Calculated properties

DFT-r2SCAN predicts that monoclinic BaRhGe (space group P2₁/c) has a partial DOS of Ba 5d states at EF per eV and Ba atom of 0.22, a partial DOS of Rh 4d states at EF per eV and Rh atom of 0.32, a partial DOS of Ge 4s states at EF per eV and Ge atom of 0.017 and a partial DOS of Ge 4p states at EF per eV and Ge atom of 0.35. DFT-r2SCAN predicts that hexagonal Cu₂TiSn (space group P6₃/mmc) has a partial DOS of Cu 3d states at EF per eV and Cu atom of 0.054, a partial DOS of Ti 3d states at EF per eV and Ti atom of 0.94, a partial DOS of Sn 5s states at EF per eV and Sn atom of 0.015 and a partial DOS of Sn 5p states at EF per eV and Sn atom of 0.067. DFT-r2SCAN gives HfPtZn11 (space group C2/m) a partial DOS of Hf 5d states at EF per eV and Hf atom of 1.05, a partial DOS of Pt 5d states at EF per eV and Pt atom of 0.25 and a partial DOS of Zn 3d states at EF per eV and Zn atom of 0.008. DFT-r2SCAN predicts that tetragonal MnRh₃Zn₄ (space group P4/mmm) has a partial DOS of Mn 3d states at EF per eV and Mn atom of 0.32, a partial DOS of Rh 4d states at EF per eV and Rh atom of 0.56 and a partial DOS of Zn 3d states at EF per eV and Zn atom of 0.014.